Computed values

DFT-PBE predicts that Ni2AsI (R3m) has a unit cell volume (hexagonal axes, Z = 3) of 265.9 Å³.
DFT (r2SCAN) predicts that tantalum dioxide (P2_1/c) has a unit cell volume (12 atoms) of 140.0 Å³.
DFT (r2SCAN) predicts that IrNiGeSi (Pmc2_1) has a unit cell volume (8 atoms) of 110.7 Å³.
DFT (r2SCAN) gives the lithium magnesium oxide LiMgO (P-3m1) a unit cell volume of 84.54 Å³ and a number of atoms in the cell of 6.
r2SCAN+rVV10 gives C8H12CuN6O4 (P-1) a unit cell volume of 587.8 Å³ and a number of formula units Z of 2.
DFT (r2SCAN) predicts that CuAs2O6 (C2/c) has a unit cell volume of 459.0 Å³ and a number of formula units Z of 4.
MACE-MPA-0 (machine-learned potential) gives Hf2SiGeO8 (Cmmm) a unit cell volume of 256.1 Å³ and a number of atoms in the cell of 24.
DFT (r2SCAN) gives intermetallic Ba2SrCa (P4mm) a unit cell volume of 228.5 Å³, a number of atoms in the cell of 4 and a volume per atom of 57.13 Å³.